First-principles data

Crystal  Symmetry  Method  Result
ZnZr$_5$  Cmmm  r2SCAN  volume of the conventional unit cell (12 atoms) 258.1 Å³; volume per atom 21.51 Å³
In$_2$Rh$_{15}$Lu$_2$  R$\bar{3}$m  r2SCAN  cell volume (hexagonal axes) 913.1 Å³; number of atoms in the cell 57; volume per atom 16.02 Å³